Compound	Symmetry	Method	Average volume per atom [Å^3/atom]
hexagonal Mo3C2	P63/mmc, no. 194	r2SCAN	11.5